1. P–Mg in Al6Ga30N36: VASP (HSE06 on PBE+U geometries) defect level above the VBM 1.274 eV, temperature of the DLTS peak 700 K, emission energy 2.03 eV, C_n,rad 0.868 10⁻¹³ cm³/s
2. barium defect in Ga₃₂In₄N₃₆: VASP (PBE+U) defect level above the VBM 1.127 eV, capture barrier for holes 0.242 eV, decimal logarithm of the coefficient of hole capture -8.28 cm³/s, C_n,rad 0.0456 10⁻¹³ cm³/s
3. Hg in 900 nm of Ga19In17N36, doped to 1e17 cm⁻³: VASP (PBE+U) defect level above the VBM 0.7167 eV, open-circuit voltage (V_OC) 1.36 V
4. 20 nm Ga₁₇In₁₉N₃₆ film with Ba–O defect complexes: HSE06 with charge correction defect level above the VBM 0.6772 eV